First-principles data

At the PBEsol level, In4Sn (space group P3m1) shows a volume of the unit cell of 128.8 Å³, a number of atoms in the cell of 5 and a volume per atom of 25.76 Å³.